C13H16O5 [C2] by r2SCAN+rVV10 -> average Bader volume of C 8.6 Å³, average Bader volume of H 5.8 Å³, average Bader volume of O 14.3 Å³
Ti2HfO6 [C2/m] by r²SCAN -> magnetization M 0.0 μB per atom
Sn2Sb2Se5 [P-3m1] by r2SCAN+rVV10 -> ρ_calc 5.98 g/cm³, ΔE vs. competing phases 30 meV per atom, E_coh 3.24 eV per atom
Fe2B7 [Pbam], (110) facet, outermost layer 4 B, subsurface 4 B and, on the other side, outermost layer FeB3, subsurface Fe2B2 by r²SCAN -> mean specific surface energy 3.05 J/m², mean direction-averaged surface stress (tensile positive) 4.5 N/m